Calculated properties

When YScIn6 (space group P4/mmm) is calculated with r2SCAN, the TCR at 300 K is 0.35 % per K, the electrical resistivity at 77 K is 2.9 μΩ-cm, the 300 K resistivity of a 8 nm line along the most conductive of the three axes is 31 μΩ-cm, the current-weighted average electron MFP ⟨ℓ⟩ at 300 K is 8.6 nm, the Drude scattering time τ at 300 K is 8.6 fs and the Wiedemann–Franz estimate of κ_e at T = 300 K is 47 W m-1 K-1.

When valence-band holes in Li4Ca(BO3)2 (space group Pnnm) is calculated with r2SCAN + spin-orbit coupling (remark: The holes are so heavy that they may hop rather than move in bands, which the calculation assumes), the thermopower at 300 K for a doping level of 1e+18 cm⁻³ is 845 μV K⁻¹, the thermopower at 300 K for a doping level of 1e+19 cm⁻³ is 647 μV K⁻¹, the thermopower at 300 K for a doping level of 1e+20 cm⁻³ is 448 μV K⁻¹ and the thermopower at 300 K for a doping level of 1e+21 cm⁻³ is 249 μV K⁻¹.

We ran r2SCAN on BiSnF7 (space group P2_1/c) and found that its energy above the ground-state hull is 0.0 meV per atom, its cohesion energy is 3.98 eV/atom, its density is 5.48 g/cm^3 and its SOC-corrected formation energy is -2.605 eV/atom.

When InAs0.4375P0.5625/In0.75Al0.25P on InP(001) is calculated with HSE06 + spin-orbit coupling, the conduction band discontinuity ΔE_c (positive if higher in the second layer) is 0.533 eV, the valence band discontinuity ΔE_v (positive if higher in the first layer) is 0.330 eV, the theoretical band gap E_g of the first layer is 0.896 eV and the theoretical band gap E_g of the second layer is 1.759 eV.

We ran Stillinger-Weber (force field) on CdHgZn2S4 (space group R3m) (remark: without LO-TO splitting) and found that its highest-frequency Γ mode without LO–TO splitting is 451 cm^-1.

When Ba4SrAg (space group P2_1/m) is calculated with r2SCAN, the resistivity–mean free path product along the worst axis is 80.5 ×10⁻¹⁶ Ω m² and the transport spin polarisation is -29 %.

When La4Ti3O12 (space group R-3) is calculated with r2SCAN, the modulus of rigidity is 78 GPa and the modulus of elasticity in tension is 202 GPa.

When Tl2UZr2Se6 (space group C2/m) is calculated with r2SCAN+rVV10, the occupation n_4d per Zr atom is 2.8, the occupation n_4p per Se atom is 4.5 and the Se 4p-band center vs. E_F (occupied states) is -3.81 eV.

We ran MS1 on CdZn4SSe4 (space group I-4m2) and found that its theoretical energy gap is 1.53 eV.

We ran r2SCAN+rVV10 on hexagonal ScAl3C3 (0001) covered by trigonal SnSe2 (0001) and found that its work of separation W_sep is 1.41 J/m² and its smallest cross-interface atomic separation is 2.80 Å.

We ran r2SCAN+rVV10 with HSE06 band edges on In on Cd's site in Cd2ZnSe2S (space group Cmc21) (in the growth that favours it most) and found that its defect formation energy with E_F halfway between the VBM and CBM is -0.25 eV.

When C10H10Br2CdN2S2 (space group Fdd2) is calculated with r2SCAN+rVV10, the V_zz(S) is 19.7 ×10²¹ V/m², the EFG asymmetry (S) is 0.50, the S quadrupolar coupling constant C_Q (absolute value) is 33.0 MHz, the highest S NQR frequency is 17.2 MHz, the V_zz(Br) is 20.3 ×10²¹ V/m² and the EFG asymmetry (Br) is 0.36.

When Li2Eu5O8 (space group C2/m) is calculated with r2SCAN, the mean atomic volume is 13.2 A^3/atom.

We ran an independent-particle absorption spectrum (r2SCAN+rVV10, shifted to HSE06's gap) on ZnMnIn4S8 (space group Cm) and found that its photovoltaic efficiency limit for an absorber thickness of 30 nm is 1.79 %, its theoretical absorption onset relative to the band gap is 0.90 eV, its birefringence at 589 nm is 0.150 and its refractive index n (λ = 589 nm) is 2.58.

When orthorhombic Sr2PdO3 (001) with a hexagonal Zr (0001) overlayer is calculated with r2SCAN+rVV10 with HSE06 band edges (remark: this method failed a lab check: a barrier's change between two metals on one substrate), the n-type barrier height is 0.81 eV and the p-type barrier height is 1.22 eV.

When BNH3F3 (space group Pbca) is calculated with r2SCAN+rVV10, the formation enthalpy is -1.88 eV/atom. In experiments on it, the formation enthalpy is -1353.9 kJ/mol (single crystal, 298 K).